Q: What does r2SCAN with HSE06 band edges give for YRh on top of AlGaN2(0001) (remark: this method failed its lab check)?
A: The Schottky barrier to the conduction band is 1.37 eV and the Schottky barrier to the valence band is 2.82 eV.

Task: estimate the r2SCAN+rVV10 with HSE06 band edges result for cubic ScPt3(100) deposited on cubic RbH(100) (remark: this method failed a lab check: a barrier's change between two metals on one substrate).
Answer: Schottky barrier to the conduction band 1.59 eV and Schottky barrier to the valence band 2.32 eV

Q: What does r2SCAN+rVV10 with HSE06 band edges give for tetragonal ZrH2(101) deposited on defect chalcopyrite ZnAl2Te4(100) (remark: this method failed a lab check: a barrier's change between two metals on one substrate)?
A: The Schottky barrier to the conduction band is 1.04 eV and the Schottky barrier to the valence band is 1.16 eV.

Q: What does r2SCAN+rVV10 with HSE06 band edges give for rhombohedral Pt2Te3(0001) deposited on tetragonal AgInS2(101) (remark: this method failed a lab check: a barrier's change between two metals on one substrate)?
A: The Schottky barrier to the conduction band is 0.29 eV and the Schottky barrier to the valence band is 1.17 eV.

Task: estimate the r2SCAN with HSE06 band edges result for ScRh3 on top of AlN(0001) (remark: this method failed its lab check).
Answer: Schottky barrier to the conduction band 3.09 eV and Schottky barrier to the valence band 2.52 eV

Q: What does r2SCAN+rVV10 with HSE06 band edges give for cubic Ir3Ge7(100) deposited on tetragonal HgI2(001) (remark: this method failed a lab check: a barrier's change between two metals on one substrate)?
A: The Schottky barrier to the conduction band is 0.451 eV and the Schottky barrier to the valence band is 1.32 eV.

Task: estimate the r2SCAN with HSE06 band edges result for PdH on top of GaN(10-10) (remark: this method failed its lab check).
Answer: Schottky barrier to the conduction band 1.20 eV and Schottky barrier to the valence band 1.95 eV

Task: estimate the r2SCAN+rVV10 with HSE06 band edges result for a Ni(111) coating on Pb-terminated PbTiO3(100).
Answer: Schottky barrier to the conduction band 1.24 eV